Calculated properties

Cu1 Mg3 Rh2 Y3 in P-62m by DFT (r2SCAN) => Vzz at the Rh nucleus 6.41 ×10²¹ V/m², electric field gradient asymmetry η at the rhodium nucleus 0.00, Vzz at the Cu nucleus 1.60 ×10²¹ V/m², electric field gradient asymmetry η at the copper nucleus 0.00, magnitude of the Cu quadrupole coupling constant 8.50 MHz, position of the highest-frequency peak in the copper NQR spectrum 4.25 MHz
Bi1 In1 O6 Ru1 in P-31c by DFT (r2SCAN) => Vzz at the Bi nucleus -2.50 ×10²¹ V/m², electric field gradient asymmetry η at the bismuth nucleus 0.00, magnitude of the Bi quadrupole coupling constant 25.5 MHz, position of the highest-frequency peak in the bismuth NQR spectrum 4.26 MHz, Vzz at the In nucleus 5.82 ×10²¹ V/m², electric field gradient asymmetry η at the indium nucleus 0.00
Ba1 C2 Co1 O6 in P-1 by r2SCAN+U => Vzz at the Ba nucleus 0.87 ×10²¹ V/m², electric field gradient asymmetry η at the barium nucleus 0.50, magnitude of the Ba quadrupole coupling constant 4.97 MHz, position of the highest-frequency peak in the barium NQR spectrum 2.58 MHz, Vzz at the Co nucleus 8.90 ×10²¹ V/m², electric field gradient asymmetry η at the cobalt nucleus 0.44
Cl4 Co1 Cu2 in I-42m by r2SCAN+U => Vzz at the Cu nucleus -0.054 ×10²¹ V/m², electric field gradient asymmetry η at the copper nucleus 0.43, magnitude of the Cu quadrupole coupling constant 0.286 MHz, position of the highest-frequency peak in the copper NQR spectrum 0.147 MHz, Vzz at the Co nucleus 0.18 ×10²¹ V/m², electric field gradient asymmetry η at the cobalt nucleus 0.07
Al2 Cu1 Pd9 in P4/mmm by DFT (r2SCAN) => Vzz at the Cu nucleus 0.18 ×10²¹ V/m², electric field gradient asymmetry η at the copper nucleus 0.00, magnitude of the Cu quadrupole coupling constant 0.946 MHz, position of the highest-frequency peak in the copper NQR spectrum 0.473 MHz, Vzz at the Al nucleus -0.16 ×10²¹ V/m², electric field gradient asymmetry η at the aluminum nucleus 0.00
Mo1 O6 P1 Tl1 in Fddd by DFT (r2SCAN) => Vzz at the Tl nucleus -5.71 ×10²¹ V/m², electric field gradient asymmetry η at the thallium nucleus 0.54, Vzz at the Mo nucleus -6.45 ×10²¹ V/m², electric field gradient asymmetry η at the molybdenum nucleus 0.86, magnitude of the Mo quadrupole coupling constant 3.43 MHz, position of the highest-frequency peak in the molybdenum NQR spectrum 0.929 MHz
Ir4 Nb3 Zn1 in P4/mmm by DFT (r2SCAN) => Vzz at the Zn nucleus -0.40 ×10²¹ V/m², electric field gradient asymmetry η at the zinc nucleus 0.00, magnitude of the Zn quadrupole coupling constant 1.17 MHz, position of the highest-frequency peak in the zinc NQR spectrum 0.351 MHz
Li2TlMnCl8 in P-1 by r2SCAN+U => Vzz at the Mn nucleus -1.51 ×10²¹ V/m², electric field gradient asymmetry η at the manganese nucleus 0.05, magnitude of the Mn quadrupole coupling constant 12.1 MHz, position of the highest-frequency peak in the manganese NQR spectrum 3.62 MHz
YScGe in P-62m by DFT (r2SCAN) => Vzz at the Y nucleus 1.51 ×10²¹ V/m², electric field gradient asymmetry η at the yttrium nucleus 0.14, Vzz at the Sc nucleus 1.46 ×10²¹ V/m², electric field gradient asymmetry η at the scandium nucleus 0.95, magnitude of the Sc quadrupole coupling constant 7.76 MHz, position of the highest-frequency peak in the scandium NQR spectrum 1.50 MHz
Rh5 W4 Zn1 in P4/mmm by DFT (r2SCAN) => Vzz at the Zn nucleus 0.46 ×10²¹ V/m², electric field gradient asymmetry η at the zinc nucleus 0.00, magnitude of the Zn quadrupole coupling constant 1.36 MHz, position of the highest-frequency peak in the zinc NQR spectrum 0.408 MHz
In1 Pt6 Zn1 in P4/mmm by DFT (r2SCAN) => Vzz at the Zn nucleus -0.20 ×10²¹ V/m², electric field gradient asymmetry η at the zinc nucleus 0.00, magnitude of the Zn quadrupole coupling constant 0.586 MHz, position of the highest-frequency peak in the zinc NQR spectrum 0.176 MHz, Vzz at the In nucleus 1.00 ×10²¹ V/m², electric field gradient asymmetry η at the indium nucleus 0.00
Ca1 Ir2 Ti1 in P4/mmm by DFT (r2SCAN) => Vzz at the Ca nucleus -3.45 ×10²¹ V/m², electric field gradient asymmetry η at the calcium nucleus 0.00, magnitude of the Ca quadrupole coupling constant 3.40 MHz, position of the highest-frequency peak in the calcium NQR spectrum 0.728 MHz, Vzz at the Ti nucleus -1.23 ×10²¹ V/m², electric field gradient asymmetry η at the titanium nucleus 0.00
F3 Mo1 O2 Tl1 in Imma by r2SCAN+rVV10 => Vzz at the Tl nucleus 11.5 ×10²¹ V/m², electric field gradient asymmetry η at the thallium nucleus 0.69, Vzz at the Mo nucleus -5.97 ×10²¹ V/m², electric field gradient asymmetry η at the molybdenum nucleus 0.20, magnitude of the Mo quadrupole coupling constant 3.18 MHz, position of the highest-frequency peak in the molybdenum NQR spectrum 0.946 MHz
Cs5 Pb8 Tl1 in R-3m by DFT (r2SCAN) => Vzz at the Tl nucleus -24.6 ×10²¹ V/m², electric field gradient asymmetry η at the thallium nucleus 0.00
S2 Ta1 V5 in Immm by DFT (r2SCAN) => Vzz at the Ta nucleus 15.8 ×10²¹ V/m², electric field gradient asymmetry η at the tantalum nucleus 0.69, magnitude of the Ta quadrupole coupling constant 1208 MHz, position of the highest-frequency peak in the tantalum NQR spectrum 246 MHz, Vzz at the S nucleus 1.51 ×10²¹ V/m², electric field gradient asymmetry η at the sulfur nucleus 0.73
Mg1 Zn4 Zr3 in I4/mmm by DFT (r2SCAN) => Vzz at the Mg nucleus 0.36 ×10²¹ V/m², electric field gradient asymmetry η at the magnesium nucleus 0.00, magnitude of the Mg quadrupole coupling constant 1.73 MHz, position of the highest-frequency peak in the magnesium NQR spectrum 0.520 MHz, Vzz at the Zn nucleus 2.14 ×10²¹ V/m², electric field gradient asymmetry η at the zinc nucleus 0.58
CaPd6Au6 in Immm by DFT (r2SCAN) => Vzz at the Ca nucleus -0.21 ×10²¹ V/m², electric field gradient asymmetry η at the calcium nucleus 0.45, magnitude of the Ca quadrupole coupling constant 0.208 MHz, position of the highest-frequency peak in the calcium NQR spectrum 0.044 MHz
MgNiRuGa in Pmmm by DFT (r2SCAN) => Vzz at the Ga nucleus -6.44 ×10²¹ V/m², electric field gradient asymmetry η at the gallium nucleus 0.47, magnitude of the Ga quadrupole coupling constant 26.6 MHz, position of the highest-frequency peak in the gallium NQR spectrum 13.8 MHz
Ba3Zn2In3 in Cmcm by DFT (r2SCAN) => Vzz at the Zn nucleus 2.39 ×10²¹ V/m², electric field gradient asymmetry η at the zinc nucleus 0.04, magnitude of the Zn quadrupole coupling constant 7.04 MHz, position of the highest-frequency peak in the zinc NQR spectrum 2.11 MHz
Ba1 Ga5 Pd1 Pt1 in Imm2 by DFT (r2SCAN) => Vzz at the Ba nucleus 9.31 ×10²¹ V/m², electric field gradient asymmetry η at the barium nucleus 0.20, magnitude of the Ba quadrupole coupling constant 53.1 MHz, position of the highest-frequency peak in the barium NQR spectrum 26.7 MHz
Al1 Ir3 Sc2 in Cmmm by DFT (r2SCAN) => Vzz at the Sc nucleus 0.34 ×10²¹ V/m², electric field gradient asymmetry η at the scandium nucleus 0.26, magnitude of the Sc quadrupole coupling constant 1.80 MHz, position of the highest-frequency peak in the scandium NQR spectrum 0.383 MHz, Vzz at the Al nucleus 0.87 ×10²¹ V/m², electric field gradient asymmetry η at the aluminum nucleus 0.89
Ni1 Rh2 Sr2 in Cmce by DFT (r2SCAN) => Vzz at the Sr nucleus -5.57 ×10²¹ V/m², electric field gradient asymmetry η at the strontium nucleus 0.76, magnitude of the Sr quadrupole coupling constant 41.1 MHz, position of the highest-frequency peak in the strontium NQR spectrum 6.52 MHz, Vzz at the Ni nucleus -5.10 ×10²¹ V/m², electric field gradient asymmetry η at the nickel nucleus 0.84
beta-BaZn2As2 in I4/mmm by DFT (r2SCAN) => Vzz at the Ba nucleus -1.10 ×10²¹ V/m², electric field gradient asymmetry η at the barium nucleus 0.00, magnitude of the Ba quadrupole coupling constant 6.26 MHz, position of the highest-frequency peak in the barium NQR spectrum 3.13 MHz, Vzz at the Zn nucleus -0.44 ×10²¹ V/m², electric field gradient asymmetry η at the zinc nucleus 0.00
millerite-type nickel monoselenide by DFT (r2SCAN) => Vzz at the Ni nucleus -5.06 ×10²¹ V/m², electric field gradient asymmetry η at the nickel nucleus 0.19, magnitude of the Ni quadrupole coupling constant 19.8 MHz, position of the highest-frequency peak in the nickel NQR spectrum 9.97 MHz, Vzz at the Se nucleus -1.70 ×10²¹ V/m², electric field gradient asymmetry η at the selenium nucleus 0.96